First-principles data

Q: What does r²SCAN+rVV10 give for CeCs3La3S8 (R-3m)?
A: The Ce 4f orbital occupancy per atom is 1.0, the cerium 4f band centre (filled states only, valence band top at zero) is -0.41 eV, the S 3p orbital occupancy per atom is 4.8 and the sulfur 3p band centre (filled states only, valence band top at zero) is -0.98 eV.

Q: What does r²SCAN+rVV10 give for La3SiTe2 (Fddd)?
A: The La 5d orbital occupancy per atom is 2.1, the La 5d-band center vs. EF (occupied states) is -2.65 eV, the La 4f orbital occupancy per atom is 0.2, the La 4f-band center vs. EF (occupied states) is -2.01 eV, the Si 3p orbital occupancy per atom is 3.1 and the Si 3p-band center vs. EF (occupied states) is -1.42 eV.